DFT results

Task: estimate the PET-OMat-S (machine-learned potential) result for CdCsLaTe3 (Cmcm).
Answer: cell volume V (Z = 4) 1007 Å³

Task: estimate the PET-OMAD-S (machine-learned potential) result for BaGa2Te4 (P4/nbm).
Answer: unit-cell volume (Z = 2) 469.0 Å³

Q: What does PET-OMat-S (machine-learned potential) give for AgCa (Pm-3m)?
A: The unit cell volume (Z = 1) is 51.51 Å³.

Task: estimate the MACE-MPA-0 (machine-learned potential) result for GeO6SiZr (P2).
Answer: unit cell volume 168.0 Å³, number of atoms in the cell 9 and volume per atom 18.67 Å³

Task: estimate the EAM (force field) result for B2 AuMg.
Answer: volume of the unit cell (2 atoms) 38.17 Å³ and volume per atom 19.08 Å³

Q: What does DFT-r2SCAN give for Rh2Ni2AsP (P4mm)?
A: The unit cell volume (6 atoms) is 74.84 Å³ and the volume per atom is 12.47 Å³.

Q: What does DFT-r2SCAN give for CoNiSi2 (P21)?
A: The conventional cell volume (8 atoms) is 86.07 Å³ and the volume per atom is 10.76 Å³.

Q: What does DFT-PBEsol give for BiCsKScTe4 (P2/m)?
A: The unit cell volume is 284.6 Å³ and the number of atoms in the cell is 8.

Task: estimate the DFT (LDA) result for CsCl-type RhTi.
Answer: unit cell volume (Z = 1) 28.20 Å³

Task: estimate the DFT-PBE result for CsCl-type MnRh (remark: not the ground state).
Answer: unit cell volume (2 atoms) 27.95 Å³ and volume per atom 13.97 Å³

Q: What does r2SCAN+U give for CuLiO2 (P21/c)?
A: The volume of the unit cell (Z = 4) is 143.0 Å³.

Q: What does PET-OMAD-S+D3(BJ) (machine-learned potential) give for 2H epsilon-GaSe?
A: The conventional cell volume is 182.9 Å³ and the number of atoms in the cell is 8.

Q: What does r2SCAN+D3(BJ) give for HfPtSe6Sn (P3m1)?
A: The unit-cell volume is 218.4 Å³, the number of atoms in the cell is 9 and the volume per atom is 24.27 Å³.

Task: estimate the DFT-PBEsol result for S3Sr2Th (P-3m1).
Answer: volume of the unit cell (Z = 1) 148.5 Å³

Q: What does DFT-r2SCAN give for AsBaGePd2 (I4mm)?
A: The unit cell volume (10 atoms) is 215.2 Å³.

Q: What does r2SCAN+rVV10 give for Al2Te3 (Cc)?
A: The unit cell volume (Z = 4) is 639.4 Å³ and the volume per atom is 31.97 Å³.